DFT results

Formula, Symmetry, Case, Functional, Result, measured
MoNiSi2, Cm, -, GGA-PBEsol, lowest optical phonon frequency at Γ (imaginary shown as negative) 140.8 1/cm, -
As2Nb, C2/m, "(001) biaxial strain, ε_∥ = +1.5%, ε_⊥ = 0", r²SCAN, lowest optical phonon frequency at Γ (imaginary shown as negative) 130.4 1/cm, -
O4SiZn2-V, -, -, r²SCAN, lowest optical phonon frequency at Γ (imaginary shown as negative) 84.37 1/cm; mean electronic dielectric constant ε_∞ 3.616; isotropically averaged refractive index n(λ → ∞) 1.902, "refractive index = 1.77 (beta (modified spinel), at 589 nm, greatest principal value)"
CuGe2InO6, R3, -, SevenNet-0 (machine-learned potential), lowest optical phonon frequency at Γ (imaginary shown as negative) 76.59 1/cm, -
AlN, P42/mnm, under 6 GPa pressure, GGA-PBEsol, "lowest optical phonon frequency at Γ (imaginary shown as negative) 131.9 1/cm; κ_l,avg (300 K) 229.6 W/(m K); κ_lat ⊥ c at 300 K 198.3 W/(m K); κ_L,c(300 K) 292.2 W/(m K); isotopically pure lattice thermal conductivity κ_pure at 300 K, averaged over x, y and z 229.8 W/(m K)", "AlN (P63mc) at ambient pressure: thermal conductivity = 285 W/(m K) (300 K), thermal conductivity = 170 W/(m K) (manufacturer's data); AlN (phase not stated) at ambient pressure: thermal conductivity = 180 W/(m K) (ceramic, sintered with 8% Y2O3, yttrium aluminate second phase)"
BNi2, I4/mcm, -2% equibiaxial strain in (001), r²SCAN, lowest optical phonon frequency at Γ (imaginary shown as negative) 145.4 1/cm, -
F2O6P2Te, P-3, -0.5% equibiaxial strain in (0001), r2SCAN+D3(BJ), lowest optical phonon frequency at Γ (imaginary shown as negative) -39.27 1/cm, -
BaSrCa2P2O, I4mm, -, r²SCAN, lowest optical phonon frequency at Γ (imaginary shown as negative) 81.86 1/cm, -
NNbO2Sr, I4cm, +1% [110] uniaxial strain, GGA-PBEsol, lowest optical phonon frequency at Γ (imaginary shown as negative) 81.09 1/cm, -
CuHgLiS4Sn, I-4, -, r²SCAN, lowest optical phonon frequency at Γ (imaginary shown as negative) 47.94 1/cm, -
IrInO4, I41md, -, GGA-PBEsol, lowest optical phonon frequency at Γ (imaginary shown as negative) 100.8 1/cm, -
Cd2SeTe2Zn, I-4m2, -, Stillinger-Weber (force field), lowest optical phonon frequency at Γ (imaginary shown as negative) 64.08 1/cm, -
Hg2SeTe5Zn4, P3m1, -, GGA-PBEsol, "lowest optical phonon frequency at Γ (imaginary shown as negative) 17.73 1/cm; κ_l,avg (300 K) 1.108 W/(m K); κ_lat ⊥ c at 300 K 1.435 W/(m K); isotopically pure lattice thermal conductivity κ_pure at 300 K, averaged over x, y and z 1.127 W/(m K)", -
L12 Co3Cr, -, -, GGA-PBEsol, lowest optical phonon frequency at Γ (imaginary shown as negative) 191.7 1/cm, -
orthorhombic O3W, Pbcn, -1% [100] uniaxial strain, HSE, lowest optical phonon frequency at Γ (imaginary shown as negative) 43.32 1/cm, -
BF4H3O, P-1, -, r2SCAN+D3(BJ), lowest optical phonon frequency at Γ (imaginary shown as negative) 77.37 1/cm, -
BaMg2Bi2O8, R-3, -, GGA-PBEsol, lowest optical phonon frequency at Γ (imaginary shown as negative) -39.80 1/cm, -
CoFe2, P-3m1, "(0001) biaxial strain, ε_∥ = +3%, ε_⊥ = 0", GGA-PBEsol, lowest optical phonon frequency at Γ (imaginary shown as negative) 189.9 1/cm, -
CCuN, P6mm, cell parameters taken from AuCN, HSE06+D3, lowest optical phonon frequency at Γ (imaginary shown as negative) 224.8 1/cm, -
PtTiZr, P4/nmm, -, GGA-PBEsol, lowest optical phonon frequency at Γ (imaginary shown as negative) 77.49 1/cm, -
Cu2ZnSiS2Te2, C2, -1.5% biaxial strain in the (001) plane, PET-MAD-S 1.6 (machine-learned potential), lowest optical phonon frequency at Γ (imaginary shown as negative) 69.61 1/cm, -
Hg3MgS4, P3m1, +6.75% shear deformation between [1-100] and [0001], r²SCAN, lowest optical phonon frequency at Γ (imaginary shown as negative) 19.83 1/cm, -
InPtRhSc, F-43m, -, HSE, lowest optical phonon frequency at Γ (imaginary shown as negative) 101.0 1/cm, -
AlAsIn2Sb2, P3m1, -, GGA-PBEsol, "lowest optical phonon frequency at Γ (imaginary shown as negative) 31.69 1/cm; κ_l,avg (300 K) 9.847 W/(m K); κ_lat ⊥ c at 300 K 10.85 W/(m K); κ_L,c(300 K) 7.844 W/(m K); isotopically pure lattice thermal conductivity κ_pure at 300 K, averaged over x, y and z 9.891 W/(m K)", -